| Crystal | Symmetry | Method | Result | lab value |
|---|---|---|---|---|
| Mg2Ag5Zn2 | P-6m2 | DFT-r2SCAN | convex hull distance ΔE_hull 29 meV per atom; cohesive energy per atom 2.40 eV per atom; D(EF) 0.27 per eV per atom; unrenormalized Sommerfeld coefficient γ0 5.76 mJ/(mol K²); volumetric mass density 7.83 g/cm^3 | - |
| Ni3In7 | - | DFT-r2SCAN | relative formation volume ΔVf/V_elements -10.2 %; energy of formation ΔEf -176 kJ/mol; energy above competing phases -15 kJ/mol; tensile modulus 129 GPa; B0 88 GPa; shear modulus (μ) 52 GPa | - |
| NiIn with Sn on 2 of 12 In sites | - | DFT-r2SCAN | relative formation volume ΔVf/V_elements -8.09 %; energy of formation ΔEf -0.2450 eV/atom; energy above competing phases -0.0134 eV/atom | - |
| NiPd2Sn8 | P-1 | DFT-r2SCAN | convex hull distance ΔE_hull 115 meV per atom; cohesive energy per atom 3.65 eV per atom; D(EF) 0.48 per eV per atom; unrenormalized Sommerfeld coefficient γ0 12.4 mJ/(mol K²); volumetric mass density 7.76 g/cm^3; E_form (SOC) -0.103 eV per atom | - |
| Pd6GaAs | P4/mmm | DFT-r2SCAN | convex hull distance ΔE_hull 103 meV per atom; cohesive energy per atom 4.13 eV per atom; D(EF) 0.36 per eV per atom; unrenormalized Sommerfeld coefficient γ0 6.80 mJ/(mol K²); volumetric mass density 10.95 g/cm^3 | - |
| CsCl-type rubidium fluoride (RbF) | - | DFT-r2SCAN | 50 K vibrational entropy 11.8 J/(mol K); 100 K vibrational entropy 32.0 J/(mol K); 200 K vibrational entropy 61.2 J/(mol K); 298 K vibrational entropy 80.0 J/(mol K); 600 K vibrational entropy 114.2 J/(mol K); 1000 K vibrational entropy 139.6 J/(mol K) | RbF (Fm-3m): standard entropy 73.7 J/(mol K) (298 K) |
| TaReB | Pmma | a learned potential, harmonic, on a structure that the potential relaxed and DFT didn't | upper-to-lower edge frequency ratio of the lowest phonon band gap (machine-learning potential, 1 if no gap) 1.78; zero-point energy from a machine-learned potential 52.9 meV per atom; vibrational contribution to the entropy at T = 298 K (ML potential) 72.6 J/(mol K) | - |
| hafnium titanate (HfTiO4) | I41/amd | DFT-r2SCAN | orientation-averaged linear thermal expansion coefficient αL(300 K) 3.706 ppm/K; mean Gruneisen parameter ⟨γ⟩ (300 K) 0.928; molar heat capacity at constant pressure and 300 K 112.26 J/(mol K); entropy at 298.15 K 120.06 J/(mol K) | - |
| Ta3In | P4/mmm | DFT-r2SCAN | convex hull distance ΔE_hull 6 meV per atom; cohesive energy per atom 6.57 eV per atom; D(EF) 0.49 per eV per atom; unrenormalized Sommerfeld coefficient γ0 4.64 mJ/(mol K²); volumetric mass density 14.6 g/cm^3; E_form (SOC) -0.008 eV per atom | - |
| HfBi | Cmcm | a learned potential, harmonic, at constant volume, without any electrons' part, on a structure that the potential relaxed and DFT didn't | harmonic heat capacity at 298 K by a learned potential 48.8 J/(mol K) | - |
| Sr3Al5 | P63/mmc | DFT-r2SCAN | convex hull distance ΔE_hull 1 meV per atom; cohesive energy per atom 3.21 eV per atom; D(EF) 0.35 per eV per atom; unrenormalized Sommerfeld coefficient γ0 6.56 mJ/(mol K²); volumetric mass density 3.13 g/cm^3 | - |
| Nb4BTe5 | C2/m | DFT-r2SCAN | convex hull distance ΔE_hull 42 meV per atom; cohesive energy per atom 4.90 eV per atom; D(EF) 0.29 per eV per atom; unrenormalized Sommerfeld coefficient γ0 6.8 mJ/(mol K²); volumetric mass density 7.33 g/cm^3; E_form (SOC) -0.566 eV per atom | - |
| CdInSbSe | R3m | DFT-r2SCAN | lowest ω_opt(Γ) (< 0 if imaginary) 33.78 cm-1; orientation-averaged linear thermal expansion coefficient αL(300 K) 6.758 ppm/K; mean Gruneisen parameter ⟨γ⟩ (300 K) 0.755; molar heat capacity at constant pressure and 300 K 97.04 J/(mol K); entropy at 298.15 K 173.80 J/(mol K) | - |
| B4CN4 | R-3c | r2SCAN+rVV10, harmonic | r2SCAN ratio of the top to the bottom of the first phonon gap (1 if gapless) 1.01; zero-point energy (ZPE) calculated with r2SCAN 157.8 meV per atom; S_vib(298 K, r2SCAN) 63.9 J/(mol K) | - |
| AlRhO3 | R3m | r2SCAN, quasi-harmonic to first order, at constant pressure, with the electrons' part, if any | r2SCAN isobaric heat capacity at 300 K 84.0 J/(mol K) | - |
| Pd8AuGe2 | Immm | DFT-r2SCAN | convex hull distance ΔE_hull 27 meV per atom; cohesive energy per atom 4.32 eV per atom; D(EF) 0.40 per eV per atom; unrenormalized Sommerfeld coefficient γ0 10.4 mJ/(mol K²); volumetric mass density 11.71 g/cm^3; E_form (SOC) -0.317 eV per atom | - |